Calculated properties

We ran DFT (r2SCAN) on the (120) face of Ca-Au-Zn compound Ca₂Au₅Zn₅ (No. 47) and found that its surface energy per unit area is 0.94 J/m^2.
We ran DFT (r2SCAN) on lithium strontium nitride (Li₄SrN₂) (No. 141) and found that its pressure derivative of the band gap is 51.6 meV/GPa, its theoretical change in band gap per unit volumetric strain is -2.93 eV, its theoretical volume deformation potential of the minimum direct band gap is -3.13 eV and its hydrostatic bulk modulus is 56.9 GPa.
When nickel scandium nitride (NiSc₄N₃) (No. 99) is calculated with DFT-LDA, the density is 4.89 g/cc, the E_compound − E_competing phases is 43 meV/atom and the N(E_F) is 0.21 per eV per atom.
We ran r²SCAN with HSE06 band edges on N on O's site in CaAl2O4 (P21/c) (site 4e at 0.21 0.07 0.04) and found that its zero-phonon line energy E_ZPL for capture of an electron by the defect with charge 0 is 3.21 eV, its E_rel (e⁻ capture at q = 0) is 1.26 eV, its ⟨ħω⟩ (e⁻ capture, initial q = 0) is 69 meV, its HR factor S, lower limit (e⁻ capture, charge state 0) is 18.3, its classical barrier for nonradiative electron capture in the 0 charge state is 0.75 eV and its emission peak energy for radiative electron capture in charge state 0 is 1.95 eV.
When the Cu-Au-Al compound Cu₄Au₃Al (No. 123) is calculated with DFT (r2SCAN), the Re(ε) at 633 nm is -16 and the dielectric loss factor ε″ at 633 nm wavelength is 10.
When Mg₄S₂SeTe (No. 115) is calculated with DFT-LDA, the single-crystal elastic constant C33 is 54.71 GPa, the single-crystal elastic constant C44 is 19.78 GPa, the Poisson's ratio (Voigt–Reuss–Hill average) is 0.368, the longitudinal wave speed c_L in a polycrystal is 4.828 km s⁻¹, the isotropic aggregate V_S is 2.204 km s⁻¹ and the Debye characteristic temperature from elastic data is 250.9 K.
We ran DFT (r2SCAN) on the (101) surface of CoNiSi4 (P4/mmm) (no spin) and found that its vacuum work function is 5.00 eV.
We ran PBEsol+DMFT on the Pt-Ni-Au compound Pt₃Ni₂Au (No. 123) and found that its largest screened d-shell local moment in the paramagnetic phase is 0.353 μB, its maximum equal-time d-shell moment is 1.062 μB and its quasiparticle mass renormalisation is 1.537.
We ran DFT (r2SCAN) on BaSrGa4O8 (Imm2) and found that its formation energy relative to the convex hull is 0.0 meV/atom, its cohesive energy E_c is 5.17 eV/atom and its density is 5.11 g/cc.
When I-4 Ni3P(110) on Fm-3m RbBr(100) is calculated with r²SCAN+rVV10, the minimum atom–atom distance between film and substrate is 2.55 Å and the interface dipole is 1.73 eV.
We ran r²SCAN+rVV10 with HSE06 band edges on S vacancy in AuPS4 (P-1) (site 2i at 0.19 0.77 0.48, in the growth that favours it most) (remark: From another starting structure this defect rearranged the whole cell, so a lower form exists, its energies are upper limits, and its levels may be wrong) and found that its midgap formation energy is 1.41 eV.
When calcium mercury oxide (Ca₂HgO₃) (No. 71) is calculated with r²SCAN+D3(BJ), the static ε_r is 19.5.
We ran DFT (PBEsol) on Ga₂SiSe (No. 122) and found that its hole eff. mass (directional harmonic avg.) is 0.170 m_0, its G_Hill is 34.38 GPa, its VRH Young's modulus is 87.02 GPa, its single-crystal elastic constant C11 is 92.19 GPa and its single-crystal elastic constant C12 is 48.56 GPa.
When the Mg-W-Rh compound MgWRh₂ (No. 225) is calculated with DFT (r2SCAN), the largest atomic magnetic moment is 0.46 μB, the magnetization is 0.27 T, the absolute DOS spin polarization at E_F is 28 % and the magnetic energy difference ΔE = E_other − E_FM (lowest-energy other order) is 5 meV per magnetic atom.
When LiYCu2As2 (P-3m1) is calculated with DFT (r2SCAN), the highest nuclear quadrupole resonance frequency of copper is 6.75 MHz, the principal component of the electric field gradient at the arsenic site is -0.47 ×10²¹ V/m², the EFG asymmetry parameter η at the As site is 0.00, the abs(C_Q) for As is 3.51 MHz and the highest nuclear quadrupole resonance frequency of arsenic is 1.76 MHz.
When a sulfur antisite on the indium site in indium sulfide (No. 141) (Wyckoff position 16h (0, 0.02, 0.67), at the chemical potential limit most favourable to the defect) is calculated with r²SCAN with HSE06 band edges (remark: further charges may be stable), the midgap formation energy is 1.23 eV.
When magnesium bismuth bromide (Mg₂BiBr) (No. 63) is calculated with r²SCAN+rVV10, the effective mass of electrons in the layer plane is 0.13 m_0, the n-type DOS effective mass is 0.16 m_0, the conduction band effective density of states N_c at 300 K is 1.7e+18 cm^-3, the energy difference between the first and second conduction bands is 0.36 eV, the m_h* is 0.26 m_0 and the hole effective mass parallel to the layers is 0.18 m_0.
When the (11-21) face of La-Ni-In compound LaNiIn (No. 189) (2 Ni termination above 2 La) is calculated with DFT (r2SCAN), the vacuum work function is 3.10 eV.
We ran hybrid DFT (HSE06) on PtSSe (No. 186) (remark: doubtful: it includes the strain energy of another functional's geometry) and found that its E_f is -0.45 eV/atom.
When the Sc-Al compound Sc₂Al (No. 194) is calculated with DFT (PBEsol), the V/N is 20.7 Å³ per atom.
We ran Boltzmann equation in PET-MAD, on a structure that the potential relaxed and DFT didn't on CuAuGa2Te4 (I-4) (temperature: 300) and found that its average lattice thermal conductivity at 300 K from the Boltzmann transport equation with a machine-learned potential is 0.70 W/(m K), its lattice thermal conductivity along the most conductive direction at 300 K from the Boltzmann transport equation with a machine-learned potential is 0.74 W/(m K), its lowest directional lattice thermal conductivity at 300 K from the Boltzmann transport equation with a machine-learning interatomic potential is 0.61 W/(m K), its highest-to-lowest directional ratio of lattice thermal conductivity κ_l at 300 K obtained by solving the BTE with a machine learning potential (MLP) is 1.22, its orientation-averaged phonon thermal conductivity at 300 K excluding phonon-isotope scattering (BTE with MLIP force constants) is 0.70 W/(m K) and its mean frequency-normalised phonon linewidth at 300 K from MLIP-based Boltzmann transport is 7.44 %.
We ran r²SCAN+rVV10 on Tl₅ICl₄ (No. 12) and found that its electron m* at 9° relative to the a axis is 0.34 m_0, its electron mass parallel to the b-axis is 0.35 m_0 and its effective electron mass at 9° to the ab-plane normal is 0.36 m_0.
We ran hybrid DFT (HSE06) on barium lanthanum titanium oxide (BaLaTi₂O₅) (No. 123) and found that its theoretical energy band gap is 0.00 eV.
When the (100) face of strontium telluride (SrTe₂) (No. 140) (10.4 Å thick film) is calculated with N12-SX, the surface IP is 5.01 eV.